{"compound": "AsRhS4", "space_group": "C2/m, #12", "method": "r2SCAN+rVV10", "elastic stiffness constant C44 [GPa]": 82.0, "elastic stiffness constant C55 [GPa]": 19.2, "elastic stiffness constant C66 [GPa]": 12.1, "elastic stiffness constant C15 [GPa]": -1.1, "elastic stiffness constant C25 [GPa]": -4.1, "elastic stiffness constant C35 [GPa]": -34.7}
{"compound": "BCu2S3", "space_group": "Cc, #9", "method": "r²SCAN", "elastic stiffness constant C44 [GPa]": 29.6, "elastic stiffness constant C55 [GPa]": 43.2, "elastic stiffness constant C66 [GPa]": 44.3, "elastic stiffness constant C15 [GPa]": 16.1, "elastic stiffness constant C25 [GPa]": -15.7, "elastic stiffness constant C35 [GPa]": 1.1}
{"compound": "Ga5Pt3Si", "space_group": "C2/c, #15", "method": "r²SCAN", "elastic stiffness constant C11 [GPa]": 164, "elastic stiffness constant C12 [GPa]": 132, "elastic stiffness constant C13 [GPa]": 122, "elastic stiffness constant C22 [GPa]": 161, "elastic stiffness constant C23 [GPa]": 128, "elastic stiffness constant C33 [GPa]": 172}
{"compound": "C14H15N3O", "space_group": "P21, #4", "method": "r2SCAN+rVV10", "elastic stiffness constant C46 [GPa]": -2.3}
{"compound": "Co6LaZn6", "space_group": "Immm, #71", "method": "r²SCAN", "elastic stiffness constant C44 [GPa]": 22.8, "elastic stiffness constant C55 [GPa]": 49.0, "elastic stiffness constant C66 [GPa]": 25.1}
{"compound": "Ca2Ir4Si3Ta", "space_group": "P-4m2, #115", "method": "r²SCAN", "elastic stiffness constant C11 [GPa]": 216, "elastic stiffness constant C12 [GPa]": 151, "elastic stiffness constant C13 [GPa]": 117, "elastic stiffness constant C33 [GPa]": 248, "elastic stiffness constant C44 [GPa]": 65.5, "elastic stiffness constant C66 [GPa]": 99.3}
{"compound": "C24H20BRb", "space_group": "I-42m", "method": "r2SCAN+rVV10", "elastic stiffness constant C11 [GPa]": 13.5, "elastic stiffness constant C12 [GPa]": 8.5, "elastic stiffness constant C13 [GPa]": 6.5, "elastic stiffness constant C33 [GPa]": 22.7, "elastic stiffness constant C44 [GPa]": 4.1, "elastic stiffness constant C66 [GPa]": 8.9}
{"compound": "PdPt4Zr", "space_group": "Cmcm, #63", "method": "r²SCAN", "elastic stiffness constant C11 [GPa]": 313, "elastic stiffness constant C12 [GPa]": 196, "elastic stiffness constant C13 [GPa]": 197, "elastic stiffness constant C22 [GPa]": 308, "elastic stiffness constant C23 [GPa]": 185, "elastic stiffness constant C33 [GPa]": 311}
{"compound": "FeIr", "space_group": "Cm, #8", "method": "r²SCAN", "elastic stiffness constant C11 [GPa]": 411, "elastic stiffness constant C12 [GPa]": 156, "elastic stiffness constant C13 [GPa]": 164, "elastic stiffness constant C22 [GPa]": 376, "elastic stiffness constant C23 [GPa]": 161, "elastic stiffness constant C33 [GPa]": 379}
{"compound": "Cu2PtSi", "space_group": "Immm, #71", "method": "r²SCAN", "elastic stiffness constant C11 [GPa]": 222, "elastic stiffness constant C12 [GPa]": 227, "elastic stiffness constant C13 [GPa]": 151, "elastic stiffness constant C22 [GPa]": 274, "elastic stiffness constant C23 [GPa]": 118, "elastic stiffness constant C33 [GPa]": 261}
{"compound": "MnH2Se2O8", "space_group": "P21/c", "method": "r2SCAN+U", "elastic stiffness constant C11 [GPa]": 75.7, "elastic stiffness constant C12 [GPa]": 10.7, "elastic stiffness constant C13 [GPa]": 16.9, "elastic stiffness constant C22 [GPa]": 33.9, "elastic stiffness constant C23 [GPa]": 16.6, "elastic stiffness constant C33 [GPa]": 60.1}
{"compound": "Al5Ir6Sc", "space_group": "Immm, #71", "method": "r²SCAN", "elastic stiffness constant C11 [GPa]": 403, "elastic stiffness constant C12 [GPa]": 174, "elastic stiffness constant C13 [GPa]": 136, "elastic stiffness constant C22 [GPa]": 358, "elastic stiffness constant C23 [GPa]": 170, "elastic stiffness constant C33 [GPa]": 409}
{"compound": "Al5PdRhSr", "space_group": "Imm2, #44", "method": "r²SCAN", "elastic stiffness constant C44 [GPa]": 33.0, "elastic stiffness constant C55 [GPa]": 45.5, "elastic stiffness constant C66 [GPa]": 59.4}
{"compound": "hexagonal Laves phase HoOs2", "method": "r²SCAN", "elastic stiffness constant C11 [GPa]": 299, "elastic stiffness constant C12 [GPa]": 209, "elastic stiffness constant C13 [GPa]": 198, "elastic stiffness constant C33 [GPa]": 275, "elastic stiffness constant C44 [GPa]": 57.2}
{"compound": "AgAu8Zn2", "space_group": "C2/m, #12", "method": "r²SCAN", "elastic stiffness constant C46 [GPa]": 10.2}
{"compound": "Hf4Se", "space_group": "I-42d, #122", "method": "r²SCAN", "elastic stiffness constant C11 [GPa]": 219, "elastic stiffness constant C12 [GPa]": 91.0, "elastic stiffness constant C13 [GPa]": 61.2, "elastic stiffness constant C33 [GPa]": 226, "elastic stiffness constant C44 [GPa]": 41.0, "elastic stiffness constant C66 [GPa]": 48.0}
{"compound": "FeIn2AlO6", "space_group": "R3", "method": "r2SCAN+U and HSE06", "elastic stiffness constant C11 [GPa]": 360, "elastic stiffness constant C12 [GPa]": 164, "elastic stiffness constant C13 [GPa]": 109, "elastic stiffness constant C33 [GPa]": 255, "elastic stiffness constant C44 [GPa]": 83.4, "elastic stiffness constant C14 [GPa]": 14.6}
{"compound": "Cu3Zn2", "space_group": "C2/m", "method": "r²SCAN", "elastic stiffness constant C46 [GPa]": -8.6}
{"compound": "BNbNi", "space_group": "Cmcm, #63", "method": "r²SCAN", "elastic stiffness constant C44 [GPa]": 127, "elastic stiffness constant C55 [GPa]": 229, "elastic stiffness constant C66 [GPa]": 146}
{"compound": "BaMgMnS3", "space_group": "Cmcm, #63", "method": "r²SCAN", "elastic stiffness constant C44 [GPa]": 14.4, "elastic stiffness constant C55 [GPa]": 34.1, "elastic stiffness constant C66 [GPa]": 34.4}
{"compound": "cubic antiperovskite Ba3BiN", "method": "r2SCAN+rVV10", "elastic stiffness constant C11 [GPa]": 84.7, "elastic stiffness constant C12 [GPa]": 19.5, "elastic stiffness constant C44 [GPa]": 28.1}
{"compound": "BaCoF5", "space_group": "C2/m", "method": "r2SCAN+U", "elastic stiffness constant C46 [GPa]": -9.1}
{"compound": "Ag2CdS2Se2Si", "space_group": "C2, #5", "method": "r²SCAN", "elastic stiffness constant C46 [GPa]": -1.7}
{"compound": "CFY2", "space_group": "P2/m, #10", "method": "r²SCAN", "elastic stiffness constant C46 [GPa]": 7.9}